crystal, symmetry, theory, result
GePdSrZn2, Imm2, DFT-r2SCAN, main component V_zz of the EFG tensor at Sr 1.51 ×10²¹ V/m²; strontium electric field gradient (EFG) asymmetry parameter 0.15; absolute value of eQV_zz/h at the strontium nucleus 11.1 MHz; Sr NQR frequency ν_NQR (highest line) 1.85 MHz; main component V_zz of the EFG tensor at Pd 7.50 ×10²¹ V/m²; palladium electric field gradient (EFG) asymmetry parameter 0.83
BaF8LiNp, P1, r²SCAN+U, main component V_zz of the EFG tensor at Li 0.097 ×10²¹ V/m²; lithium electric field gradient (EFG) asymmetry parameter 0.69; absolute value of eQV_zz/h at the lithium nucleus 0.094 MHz; Li NQR frequency ν_NQR (highest line) 0.050 MHz; main component V_zz of the EFG tensor at Ba -7.26 ×10²¹ V/m²; barium electric field gradient (EFG) asymmetry parameter 0.09
MgRhRuZr, P4mm, DFT-r2SCAN, main component V_zz of the EFG tensor at Rh -3.95 ×10²¹ V/m²; rhodium electric field gradient (EFG) asymmetry parameter 0.00
CdIBr, P3m1, r²SCAN+rVV10, main component V_zz of the EFG tensor at Br -8.57 ×10²¹ V/m²; bromine electric field gradient (EFG) asymmetry parameter 0.00; absolute value of eQV_zz/h at the bromine nucleus 64.0 MHz; Br NQR frequency ν_NQR (highest line) 32.0 MHz
CaGa3Ni, I4mm, DFT-r2SCAN, main component V_zz of the EFG tensor at Ca 1.69 ×10²¹ V/m²; calcium electric field gradient (EFG) asymmetry parameter 0.00; absolute value of eQV_zz/h at the calcium nucleus 1.67 MHz; Ca NQR frequency ν_NQR (highest line) 0.357 MHz
MnPt6Sc5, Immm, DFT-r2SCAN, main component V_zz of the EFG tensor at Mn 0.23 ×10²¹ V/m²; manganese electric field gradient (EFG) asymmetry parameter 0.74; absolute value of eQV_zz/h at the manganese nucleus 1.84 MHz; Mn NQR frequency ν_NQR (highest line) 0.509 MHz
WMnRh6, P4/mmm, DFT-r2SCAN, main component V_zz of the EFG tensor at W -3.60 ×10²¹ V/m²; tungsten electric field gradient (EFG) asymmetry parameter 0.00; main component V_zz of the EFG tensor at Mn -0.36 ×10²¹ V/m²; manganese electric field gradient (EFG) asymmetry parameter 0.00; absolute value of eQV_zz/h at the manganese nucleus 2.87 MHz; Mn NQR frequency ν_NQR (highest line) 0.860 MHz
AlB2-type CrB2, P6/mmm, DFT-r2SCAN, main component V_zz of the EFG tensor at Cr -2.00 ×10²¹ V/m²; chromium electric field gradient (EFG) asymmetry parameter 0.02; absolute value of eQV_zz/h at the chromium nucleus 7.25 MHz; Cr NQR frequency ν_NQR (highest line) 3.62 MHz; main component V_zz of the EFG tensor at B 0.55 ×10²¹ V/m²; boron electric field gradient (EFG) asymmetry parameter 0.15
Sr3Ir4Sn13, Pm-3n, DFT-r2SCAN, main component V_zz of the EFG tensor at Sr 5.27 ×10²¹ V/m²; strontium electric field gradient (EFG) asymmetry parameter 0.00; absolute value of eQV_zz/h at the strontium nucleus 38.9 MHz; Sr NQR frequency ν_NQR (highest line) 6.48 MHz
Br6CeIn2Na, R3, r²SCAN+U, main component V_zz of the EFG tensor at Na 0.168 ×10²¹ V/m²; sodium electric field gradient (EFG) asymmetry parameter 0.00; absolute value of eQV_zz/h at the sodium nucleus 0.423 MHz; Na NQR frequency ν_NQR (highest line) 0.212 MHz
Na2PtRh2O6, C2/m, DFT-r2SCAN, main component V_zz of the EFG tensor at Na -0.37 ×10²¹ V/m²; sodium electric field gradient (EFG) asymmetry parameter 0.41; absolute value of eQV_zz/h at the sodium nucleus 0.943 MHz; Na NQR frequency ν_NQR (highest line) 0.484 MHz; main component V_zz of the EFG tensor at Rh 1.60 ×10²¹ V/m²; rhodium electric field gradient (EFG) asymmetry parameter 0.90
La2PdPt4Sb3, P-4m2, DFT-r2SCAN, main component V_zz of the EFG tensor at La -0.39 ×10²¹ V/m²; absolute value of eQV_zz/h at the lanthanum nucleus 1.92 MHz; La NQR frequency ν_NQR (highest line) 0.403 MHz; main component V_zz of the EFG tensor at Pd 3.12 ×10²¹ V/m²; palladium electric field gradient (EFG) asymmetry parameter 0.00